PBEsol run on HgMg2S2Se (space group R3m, #160) finished: conventional cell volume (hexagonal axes) = 442.9 Å³, number of atoms in the cell = 18
PBEsol run on magnesium mercury beryllium telluride MgHgBe2Te4 (space group R3m, #160) finished: conventional cell volume (hexagonal axes) = 662.7 Å³, number of formula units Z = 3
PBEsol run on Ba2Br3Fe4P3 (space group Amm2, #38) finished: conventional cell volume (24 atoms) = 529.9 Å³, volume per atom = 22.08 Å³
rMS-RPBEl run on BaWS4 (space group I41/a) finished: conventional cell volume (Z = 4) = 738.5 Å³
r2SCANh run on As5LiO12 (space group Cm, #8) finished: conventional cell volume (Z = 2) = 391.0 Å³
SevenNet-0 (machine-learned potential) run on Cu2In2S3Se2Zn (space group Cm, #8) finished: conventional cell volume (Z = 2) = 456.8 Å³, volume per atom = 22.84 Å³
PW91 run on Al2AsInN4 (space group P-42m, #111) finished: conventional cell volume = 104.5 Å³, number of atoms in the cell = 8
SevenNet-0 (machine-learned potential) run on AlN (space group F-43m) finished: conventional cell volume = 85.19 Å³, number of atoms in the cell = 8
r2SCAN run on thallium gallium oxide TlGaO3 (space group Pnma, #62) finished: conventional cell volume (20 atoms) = 221.6 Å³, volume per atom = 11.08 Å³
r2SCAN run on potassium tantalum vanadium oxide K2TaVO6 (space group Fm-3m, #225) finished: conventional cell volume (Z = 4) = 470.1 Å³
PBEsol run on HfO8SiSn2 (space group P2/m, #10) finished: conventional cell volume (Z = 1) = 133.4 Å³
r2SCAN run on strontium zirconium iron oxide Sr3ZrFe2O9 (space group P4/mmm, #123) finished: conventional cell volume (Z = 1) = 186.1 Å³, volume per atom = 12.41 Å³
r2SCAN run on TiAl3-type Pd3In (space group I4/mmm) finished: conventional cell volume = 127.9 Å³, number of formula units Z = 2
PET-OMAD-S (machine-learned potential) run on 3R beta-CCuNS (space group R3m, #160) finished: conventional cell volume (hexagonal axes) = 199.1 Å³, number of formula units Z = 3, volume per atom = 16.59 Å³
r2SCAN run on scandium chromium boride Sc7CrB16 (space group P6/mmm, #191) finished: conventional cell volume (Z = 1) = 233.0 Å³, volume per atom = 9.710 Å³
PBE run on monoclinic CuO finished: conventional cell volume (Z = 4) = 89.60 Å³, volume per atom = 11.20 Å³